Computed values

At the r2SCAN+rVV10 level, InCsTe₂ (space group I4/mcm, no. 140) shows a unit cell volume of 624.2 Å³ and a number of atoms in the cell of 16. At the BLYP level, ZnIr₂Zr (space group P4/mmm, no. 123) shows a unit cell volume (Z = 1) of 66.72 Å³. At the HSEsol level, RbPb2Br5 (space group I4/mcm) shows a unit cell volume of 1024 Å³ and a number of formula units Z of 4. At the r2SCAN+rVV10 level, Ta₂AcO₆ (space group P4/mmm, no. 123) shows a unit cell volume of 127.4 Å³, a number of atoms in the cell of 9 and a volume per atom of 14.15 Å³. At the r2SCAN level, TiRh₂Si (space group I4/mmm, no. 139) shows a unit cell volume (Z = 2) of 108.7 Å³. At the PBEsol+D3 level, ZnCdSe₂ (space group P3m1, no. 156) shows a unit cell volume of 99.55 Å³, a number of formula units Z of 1 and a volume per atom of 24.89 Å³. According to MACE-MPA-0 (machine-learned potential), Ba2CuZn (space group Amm2) has a unit cell volume of 275.3 Å³ and a number of formula units Z of 2. At the WC level, TaPt3 (space group Pm-3m) shows a unit cell volume of 62.05 Å³ and a number of formula units Z of 1. According to MACE-MPA-0 (machine-learned potential), fluorite-type SrCl₂ has a unit cell volume of 347.3 Å³ and a number of formula units Z of 4. At the HSE06 level, TaCu₂CsS₄ (space group C2/m, no. 12) shows a unit cell volume of 370.6 Å³ and a number of atoms in the cell of 16. According to r2SCAN, AlIn₂Y₃ (space group P4/mmm, no. 123) has a unit cell volume of 152.5 Å³ and a number of formula units Z of 1. According to TPSS, Na2PtC2 (space group P-3m1) has a unit cell volume (5 atoms) of 93.16 Å³ and a volume per atom of 18.63 Å³.